Simulation summary

Formula	Symmetry	Case	Theory	Remark	Result
AuIn2AsTe2	I-4m2, no. 119	-	PBEsol	-	lowest optical phonon at the zone centre (negative if imaginary) 21.46 cm⁻¹
ordered Ba0.5Ca0.5RuO3	Pmn21, no. 31	at 7.5 GPa	PBEsol	-	density of states within about 0.4 eV of the Fermi level 0.782 states/eV per atom
NiCo2SnO6	Pc, no. 7	-	r2SCAN+U+rVV10	-	density 6.63 g/cm³; energy above competing phases 103 meV/atom
Ga2O3	Pbcn, no. 60	native oxygen interstitial	r2SCAN with HSE06 band edges	-	unpaired electrons (charge +2) 0.00; unpaired electrons (charge +1) 1; unpaired electrons (charge 0) 0.00; unpaired electrons (charge -2) 0.00
Rb2PtS2	Immm, no. 71	-	r2SCAN	-	lowest optical phonon at the zone centre (negative if imaginary) 60.03 cm⁻¹; mean electronic relative permittivity 4.922; long-wavelength refractive index (mean over directions) 2.219
Au6ZnIn	P4/mmm, no. 123	-	r2SCAN	-	computed band gap with spin-orbit coupling 0.00 eV
CaAuAl	Pnma, no. 62	-	r2SCAN	-	permittivity at 633 nm (ε1) -3.6; permittivity at 633 nm (ε2) 12
monoclinic HfO2	P21/c, no. 14	vacancy-nitrogen pair (V_O–N_O)	PBE0	N_O–v_O(+6) may not be converged	binding energy (positive if they attract) (N_O(+4) + v_O(+2) → N_O–v_O(+6)) -0.93 eV
TaMnRuAl	P4mm, no. 99	-	r2SCAN	-	states at the Fermi level 0.43 per eV per atom
Sc3AuN	Pm-3m, no. 221	-	r2SCAN	-	reflectance (450 nm) 42 %; reflectance (550 nm) 50 %; reflectance (633 nm) 41 %; reflectance (650 nm) 39 %
Pt7ZnBi2P2	I4/mmm, no. 139	-	r2SCAN	-	energy of formation -0.46 eV/atom
PuAlB4	Pbam, no. 55	-	r2SCAN	-	field gradient Vzz (Al) 1.20 ×10²¹ V/m²; field gradient's asymmetry (Al) 0.37; quadrupole coupling size (Al) 4.27 MHz; highest NQR line (Al) 1.25 MHz
Ba2Ti6O11N2	Cm, no. 8	-	TASK	-	computed band gap 2.47 eV
ordered Ba0.5Ca0.5SnO3	Imm2, no. 44	-	SevenNet-0+D3(BJ) (machine-learned potential)	-	lowest optical phonon at the zone centre (negative if imaginary) -92.16 cm⁻¹
Zr2Rh2Zn	Immm	-	r2SCAN	-	reflectance (450 nm) 47 %; reflectance (550 nm) 46 %; reflectance (633 nm) 51 %; reflectance (650 nm) 51 %
SrRuSbO6	P-31m, no. 162	random solid solution	r2SCAN	-	density 5.28 g/cm³